formula	case	functional	calculated minimum direct energy gap [eV]
GaTe	2D slab, 2L, θ = 180°, Te atop Te	HSE06@PBE	2.165